Calculated properties

When Mg3HgSe4 (Pmn21) is calculated with r²SCAN+rVV10, the mean on-site interatomic force constant (IFC) for Mg is 98 N/m, the mean on-site interatomic force constant (IFC) for Hg is 69 N/m and the mean on-site interatomic force constant (IFC) for Se is 112 N/m.
We ran Boltzmann equation in r²SCAN on KInSiTe4 (I222) (temperature: 300) and found that its BTE-calculated mean phonon thermal conductivity κph at 300 K using the r²SCAN functional is 0.79 W/(m K), its lattice thermal conductivity along the least conductive direction at 300 K (BTE, r2SCAN) is 0.33 W/(m K), its r2SCAN Boltzmann-transport lattice thermal conductivity anisotropy (highest/lowest direction) at 300 K is 5.09, its r2SCAN Boltzmann-equation mean phonon linewidth relative to frequency at 300 K is 4.75 % and its relative coherence contribution to the lattice thermal conductivity at 300 K (BTE, r2SCAN) is 7.75 %.
We ran r²SCAN with HSE06 band edges on V3Pd on InP(110) (remark: this method failed its lab check) and found that its φBn is 0.32 eV and its φBp is 1.02 eV.
When Ti4Ag3 (I4/mmm) is calculated with r2SCAN, the Drude plasma frequency is 4.00 eV, the rms Fermi velocity ⟨v_F²⟩^(1/2) is 4.55 ×10⁵ m/s, the product of resistivity and mean free path is 15.7 ×10⁻¹⁶ Ω m², the minimum plasma frequency is 3.89 eV, the maximum plasma energy ħω_p is 4.20 eV and the ρλ along the most favorable axis is 13.1 ×10⁻¹⁶ Ω m².
We ran r2SCAN on ScHf3Ni12 (P4/mmm) and found that its Drude plasma frequency is 3.01 eV, its rms Fermi velocity ⟨v_F²⟩^(1/2) is 4.17 ×10⁵ m/s, its product of resistivity and mean free path is 32.8 ×10⁻¹⁶ Ω m², its minimum plasma frequency is 2.78 eV, its maximum plasma energy ħω_p is 3.13 eV and its ρλ along the most favorable axis is 30.6 ×10⁻¹⁶ Ω m².
When RbKAgAs (P21/m, No. 11) is calculated with r²SCAN+rVV10, the magnitude of the K quadrupole coupling constant is 1.42 MHz, the position of the highest-frequency peak in the potassium NQR spectrum is 0.751 MHz, the electric field gradient (EFG) Vzz at silver nuclei is -20.7 ×10²¹ V/m², the EFG asymmetry (Ag) is 0.18, the electric field gradient (EFG) Vzz at arsenic nuclei is -6.85 ×10²¹ V/m² and the EFG asymmetry (As) is 0.72.
We ran r2SCAN on the (100) surface of ScPdGa (Pnma) (ending in Sc over Ga) and found that its Δz of surface Sc (positive away from the slab center) is -0.29 Å.
We ran r2SCAN on LaYAu (P4/nmm) and found that its EFG asymmetry (La) is 0.00, its electric field gradient (EFG) Vzz at yttrium nuclei is 1.24 ×10²¹ V/m² and its EFG asymmetry (Y) is 0.00.
When CaLa2Se4 (P2/m) is calculated with r²SCAN+rVV10, the maximum phonon frequency is 235 1/cm, the highest zone-centre LO frequency is 235 1/cm, the average phonon frequency is 125 1/cm, the Debye temperature from the mean phonon frequency is 241 K, the widest gap in the phonon density of states is 0 1/cm and the zero-point vibrational energy is 23.3 meV atom⁻¹.
We ran constrained RPA (on r²SCAN's bands without spin) on 2H-NbSe2 (P63/mmc) and found that its JH (cRPA, frontier d bands) is 0.19 eV, its ion-to-ion electron-transfer cost over the orbitals' spread due to hopping is 0.24, its U/W (cRPA, frontier d bands) is 0.23 and its cRPA Hubbard U for the frontier d bands is 1.3 eV.
When RbAmO2F2 (R-3m) (+2.25% biaxial strain in the (11-20) plane) is calculated with HSE12s, the max. atomic spin moment ms is 3.598 μ_B.
When Cu3(P2O7)2 (P21/c, No. 14) is calculated with r2SCAN, the elastic constant C44 is 38.0 GPa, the elastic constant C55 is 47.2 GPa, the elastic constant C66 is 31.0 GPa, the elastic constant C15 is 9.2 GPa, the elastic constant C25 is 1.5 GPa and the elastic constant C35 is 16.6 GPa.
When YBiCu2O2S2 (P4mm) is calculated with r2SCAN, the rigidity modulus is 41.9 GPa, the E-modulus is 110 GPa, the Poisson coefficient is 0.31, the volumetric mass density is 6.95 g cm⁻³, the hydrostatic bulk modulus is 94.6 GPa and the universal anisotropy index (5G_V/GR + KV/KR − 6) is 0.39.
When Ba4Y2Cu6NiO15 (Cm, No. 8) is calculated with r²SCAN+U, the shortest Cu–O distance is 1.82 Å, the shortest Ni–O distance is 1.92 Å, the shortest Y–O distance is 2.38 Å and the shortest Ba–O distance is 2.73 Å.
When EuIr2Ge2 (I4/mmm, No. 139) is calculated with r2SCAN, the volume-normalized absorption cross section of a small nanosphere in water (400–700 nm) is 16 μm²/μm³ and the volume-normalized absorption cross section of a small nanosphere in water (700–1350 nm) is 6.1 μm²/μm³.
When monoclinic La2Si2O7(001) covered by cubic NdTe(100) is calculated with r²SCAN+rVV10, the closest atomic contact across the interface is 2.30 Å and the interface dipole potential step ΔV is 0.640 eV.